Simulation summary

crystal  symmetry  functional  result
Ga₅CuSc₃  #189  DFT (LDA)  conventional cell volume 145.7 Å³; number of formula units Z 1; volume per atom 16.19 Å³
NiAs-type MgSe  P63/mmc  r2SCAN+rVV10  conventional cell volume (Z = 2) 81.40 Å³
SrAg2PtGe  I4mm  DFT-PBEsol  unit cell volume 205.8 Å³; number of atoms in the cell 10; volume per atom 20.58 Å³
V₅O₁₂  #14  r2SCAN+U  unit cell volume (Z = 4) 1000 Å³
IrSeBr  Pmmn  rVV10  volume of the conventional unit cell (Z = 2) 144.6 Å³
CrRbBrCl₂  #72  r2SCAN+U+rVV10  unit cell volume 518.0 Å³; number of atoms in the cell 20
Sn2NbS2  R3m  DFT (r2SCAN)  volume of the conventional unit cell (hexagonal axes) 333.4 Å³; number of formula units Z 3; volume per atom 22.23 Å³
Co4B6O13  I-43m  r2SCAN+U  unit cell volume 420.0 Å³; number of atoms in the cell 46
Ir₃Pt₄W  #139  PET-OMat-S (machine-learned potential)  cell volume V (16 atoms) 243.5 Å³
Cu₄Zr₆TiSc  #107  PET-MAD-S 1.6 (machine-learned potential)  unit cell volume 449.3 Å³; number of atoms in the cell 24; volume per atom 18.72 Å³
RhTi₃N  #63  DFT-PBEsol  volume of the unit cell (Z = 4) 261.6 Å³; volume per atom 13.08 Å³
MoHfS₃Te  #156  r2SCAN+rVV10  cell volume 130.3 Å³; number of formula units Z 1; volume per atom 21.72 Å³
BaGa4Si3  P4/mmm  vdW-DF-C09  unit cell volume 164.0 Å³; number of formula units Z 1; volume per atom 20.50 Å³
Eu2SmRu6Sn5  Immm  PBE+U  conventional cell volume 595.0 Å³; number of formula units Z 2; volume per atom 21.25 Å³
YbPbS₂  #166  DFT (r2SCAN)  cell volume V (hexagonal axes, 12 atoms) 293.4 Å³
Li₂GeN₂  #122  r2SCAN+rVV10  cell volume 198.0 Å³; number of atoms in the cell 20